crystal  symmetry  method  result
Ag₃Cs₂BH₄  P3m1  r2SCAN+rVV10, for the best-conducting or the mean polarisation  photon energy at which the interband ε2 reaches 1 for the best-conducting or the mean polarization 0.41 eV; Epl of the lowest plasmon mode (best-conducting or average polarization) 2.86 eV
NbSbS₂  P-6m2  r2SCAN, for the best-conducting or the mean polarisation  photon energy at which the interband ε2 reaches 1 for the best-conducting or the mean polarization 0.68 eV
PdMg₂Sb  Fm-3m  r2SCAN, for the best-conducting or the mean polarisation  photon energy at which the interband ε2 reaches 1 for the best-conducting or the mean polarization 0.55 eV; Epl of the lowest plasmon mode (best-conducting or average polarization) 13.36 eV
Nb2N3  P-4m2  r2SCAN, for the best-conducting or the mean polarisation  photon energy at which the interband ε2 reaches 1 for the best-conducting or the mean polarization 1.14 eV; Epl of the lowest plasmon mode (best-conducting or average polarization) 1.07 eV
Y₂KS₃  P-3m1  r2SCAN+rVV10, for the best-conducting or the mean polarisation  photon energy at which the interband ε2 reaches 1 for the best-conducting or the mean polarization 1.42 eV; Epl of the lowest plasmon mode (best-conducting or average polarization) 1.38 eV
ZrHfBCl₂  P3m1  r2SCAN+rVV10, for the best-conducting or the mean polarisation  photon energy at which the interband ε2 reaches 1 for the best-conducting or the mean polarization 1.18 eV; Epl of the lowest plasmon mode (best-conducting or average polarization) 20.67 eV